Calculated properties

Crystal; System; Functional; Remark; S (600 K, doping 1e+18 cm⁻³) [μV/K]; S (600 K, doping 1e+19 cm⁻³) [μV/K]
wurtzite-stannite Ag2HgSnSe4; n-type carriers; r²SCAN + spin-orbit coupling; The undoped crystal's own electrons and holes change the coefficient by 10 μV/K or more up to 10¹⁸ per cm³ at 300 K, up to 10¹⁹ at 600 K and up to 10¹⁹ at 900 K, and the second set's often at heavier doping and lower temperature too. Those values hang on the gap, and on giving electrons and holes the same relaxation time. r2SCAN usually makes a gap too narrow. HSE06 gives these bands a gap of 0.41 eV; -61; -82